DFT results

| Compound | Symmetry | Functional | Result |
|---|---|---|---|
| Ba₂NiFeO₆ | R-3m, #166 | PBE+U | unit-cell volume (hexagonal axes) 793.2 Å³; number of formula units Z 6; volume per atom 13.22 Å³ |
| Sc5AgS8 | F-43m | DFT (r2SCAN) | unit-cell volume 1238 Å³; number of formula units Z 4 |
| MgYPt₂Si₂ | P-3m1, #164 | r²SCAN+SOC | unit-cell volume (Z = 1) 104.5 Å³ |
| VPd₁₂Bi₃ | P4/mmm, #123 | DFT (r2SCAN) | unit-cell volume 265.6 Å³; number of atoms in the cell 16 |
| LaMgIn₂ | P4/mmm, #123 | DFT (r2SCAN) | unit-cell volume (4 atoms) 107.4 Å³; volume per atom 26.84 Å³ |
| SrMgAl | Pnma | DFT (r2SCAN) | unit-cell volume 346.2 Å³; number of formula units Z 4 |
| Ga2Al5As5Sb2 | R3m | PET-OMat-S (machine-learned potential) | unit-cell volume (hexagonal axes) 1061 Å³; number of formula units Z 3 |
| ZrTi₆Si₄ | R-3m, #166 | PET-OMAD-S (machine-learned potential) | unit-cell volume (hexagonal axes, 33 atoms) 511.5 Å³ |
| Sr₂₀Au₇AlO₃₂ | I-42m, #121 | r²SCANh | unit-cell volume (120 atoms) 1782 Å³ |
| TbAgGa₂ | Cmcm, #63 | DFT (r2SCAN) | unit-cell volume (16 atoms) 309.4 Å³; volume per atom 19.34 Å³ |
| ZnGa2Se4 | P-42m | DFT (r2SCAN) | unit-cell volume 168.2 Å³; number of formula units Z 1 |
| LiBaP | P63/mmc | hybrid DFT (HSE06) | unit-cell volume 152.4 Å³; number of formula units Z 2; volume per atom 25.40 Å³ |